First-principles data

According to PET-OMat, harmonic, on a structure that the potential relaxed and DFT didn't, CaMnO(SeO3) (C2) has a ratio of the lowest phonon gap's upper edge to its lower (1 if there is no gap) by a learned potential of 1.02, a zero-point energy by a learned potential of 57.0 meV per atom and a vibrational entropy at 298 K by a learned potential of 168.7 J/(mol K).
According to r2SCAN meta-GGA, Na4PdTi3S8 (Pm) has an energy above hull of 58 meV/atom, a cohesive energy of 4.25 eV/atom, a states at Fermi level of 0.19 per eV per atom, an unenhanced Sommerfeld coefficient of 7.2 mJ/(mol K²) and a density of 3.36 g/cm³.
At the r2SCAN meta-GGA level, CaY2Pd2 (P4/mbm) shows an energy above hull of 47 meV/atom, a cohesive energy of 4.39 eV/atom, a states at Fermi level of 0.88 per eV per atom, an unenhanced Sommerfeld coefficient of 10.35 mJ/(mol K²) and a density of 5.87 g/cm³.
According to r2SCAN meta-GGA, Sr2Pd3SnAs4 (P-4m2) has an energy above hull of 107 meV/atom, a cohesive energy of 3.77 eV/atom, a states at Fermi level of 0.35 per eV per atom, an unenhanced Sommerfeld coefficient of 8.3 mJ/(mol K²), a density of 7.04 g/cm³ and a formation energy with spin-orbit coupling of -0.701 eV/atom.
According to PBEsol+DMFT, WNi3 (P6_3/mmc) has an electronic heat capacity coefficient γ of 10.116 mJ/(mol K²).
At the PBEsol+DMFT level, Ta2MoSe4Te2 (P3m1) shows an electronic heat capacity coefficient γ of 14.742 mJ/(mol K²).
At the PBEsol+DMFT level, Fe (Fm-3m) (+1% uniaxial strain along [111]) shows an electronic heat capacity coefficient γ of 7.336 mJ/(mol K²). In the lab, unstrained Fe (Im-3m) shows a Sommerfeld coefficient of 4.98 mJ/(mol K²) (low temperature, low-temperature heat capacity).
At the r2SCAN+U level, Ba2FeTaO6 (Fm-3m) shows an isochoric heat capacity (50 K) of 38 J/(mol K), an isochoric heat capacity (100 K) of 98 J/(mol K), an isochoric heat capacity (200 K) of 171 J/(mol K), an isochoric heat capacity (298 K) of 205 J/(mol K), an isochoric heat capacity (600 K) of 236 J/(mol K) and an isochoric heat capacity (1000 K) of 244 J/(mol K).
According to r2SCAN meta-GGA, La3MnNi8 (R3m) has an energy above hull of 46 meV/atom, a cohesive energy of 4.59 eV/atom, a states at Fermi level of 0.54 per eV per atom, an unenhanced Sommerfeld coefficient of 15.4 mJ/(mol K²) and a density of 8.51 g/cm³.
According to PBEsol+DMFT, NiIn2 (Fm-3m) has an electronic heat capacity coefficient γ of 3.486 mJ/(mol K²).
At the r2SCAN meta-GGA level, ZrZnGa (P-6m2) shows an energy above hull of 11 meV/atom, a cohesive energy of 3.88 eV/atom, a states at Fermi level of 0.36 per eV per atom, an unenhanced Sommerfeld coefficient of 2.55 mJ/(mol K²) and a density of 7.34 g/cm³.
According to r2SCAN, harmonic, Zr3SiO8 (I-42m) has a ratio of the lowest phonon gap's upper edge to its lower (1 if there is no gap) by r2SCAN of 1.02, a zero-point energy by r2SCAN of 78.6 meV per atom and a vibrational entropy at 298 K by r2SCAN of 191 J/(mol K).